formula & space group & system & theory & remark & result \\
\hline
Co-Ni-Ir compound Co6Ni3Ir & P2_1/m, No. 11 & - & DFT-r2SCAN & - & ⟨V_Bader⟩(Co) 10.4 Å^3; ⟨V_Bader⟩(Ni) 10.7 Å^3; ⟨V_Bader⟩(Ir) 16.2 Å^3 \\
Sn3Si5C6Ge2 & R3m, No. 160 & N replacing C (N_{C}) (site 3 of 6), 5.56% N & HISS & doubtful: the cells may differ in a second way, such as a distortion that only some of them made, so their differences needn't come from the stated change & density of states within about 0.4 eV of the Fermi energy 0.114 states/eV per atom \\
RbBaNbSe4 (rubidium barium niobium selenide) & P2_1/m, No. 11 & - & r2SCAN+rVV10 shifted to the HSE06 gap & - & calculated optical absorption onset relative to E_g 0.27 eV; optical absorption edge at 10 μm⁻¹ (direct transitions only) 2.94 eV; direct-transition absorption coefficient α(589 nm) 0.00 per μm; ideal solar cell efficiency for a 0.5 μm thick absorber with direct absorption only 6.9 % \\
CaLa2VO6 & P21/c & - & r2SCAN+U & - & Pugh ratio (K/G) 2.21; longitudinal sound velocity 6.35 km/s; v_t 3.37 km/s; mean sound speed 3.77 km/s; θ_D 472 K; κ_ph,min 1.3 W/(m·K) \\